Calculated properties

r2SCAN+U run on trigonal Cu₄FeGa₃Rh₂O₁₁ [#156] finished: net moment per magnetic atom from an unconstrained noncollinear calculation = 0.00 μ_B